DFT results

crystal & space group & theory & result \\
\hline
NOSb & Cc & HSE06 & unit cell volume (Z = 4) 250.7 Å³ \\
GeLi2MgO4 & Pmn2_1 & r2SCAN & unit-cell volume (Z = 2) 171.7 Å³; volume per atom 10.73 Å³ \\
AlAsGaN & R3m & HISS & unit-cell volume (hexagonal axes) 385.1 Å³; number of atoms in the cell 24 \\
GaInO3 & R-3 & PBEsol & volume of the unit cell (hexagonal axes, 30 atoms) 336.0 Å³; volume per atom 11.20 Å³ \\
ScTaO4 & Cmc21 & MACE-MPA-0 (machine-learned potential) & unit cell volume (24 atoms) 312.8 Å³ \\
S2Se4Te2VW3 & P3m1 & r²SCAN+D3(BJ) & unit cell volume (12 atoms) 250.7 Å³ \\
body-centered cubic Ag3O4P & - & PBEsol & unit cell volume (Z = 2) 213.0 Å³ \\
Ge4NbTi4Zr3 & Amm2 & PET-OMat-S (machine-learned potential) & volume of the unit cell (Z = 2) 425.8 Å³ \\
I6VZr & P-31m & r²SCAN+D3(BJ) & cell volume 303.5 Å³; number of formula units Z 1 \\
AgBi2RbSn & P-3m1 & r2SCAN & unit cell volume 2853 Å³; number of atoms in the cell 80; volume per atom 35.66 Å³ \\
Rb2UBrCl6 & P1 & r²SCAN+U & unit cell volume 410.3 Å³; number of atoms in the cell 10 \\
CdGe2Na2S6 & Cc & rev-vdW-DF2 & volume of the unit cell (Z = 4) 1061 Å³; volume per atom 24.11 Å³ \\
V3MoS5Se3 & P3m1 & rVV10 & unit cell volume 230.4 Å³; number of formula units Z 1; volume per atom 19.20 Å³ \\
Cl6CsDySr & P312 & r²SCAN+rVV10 & volume of the unit cell 328.4 Å³; number of formula units Z 1; volume per atom 36.49 Å³ \\
BeTe4Zn3 & P-43m & r2SCAN & volume of the unit cell (Z = 1) 216.2 Å³ \\
CsCu2I3 & Cmcm & r²SCAN-L & unit cell volume (Z = 4) 854.4 Å³; volume per atom 35.60 Å³ \\